Calculated properties

According to DFT-r2SCAN, HfIr2Si2 (I4/mmm) has a number of electrons in occupied 5d states per Hf atom of 3.0, an occupied Hf 5d band centre relative to E_F of -3.16 eV, a number of electrons in occupied 5d states per Ir atom of 8.1, an occupied Ir 5d band centre relative to E_F of -4.13 eV, a number of electrons in occupied 3p states per Si atom of 2.9 and an occupied Si 3p band centre relative to E_F of -5.27 eV.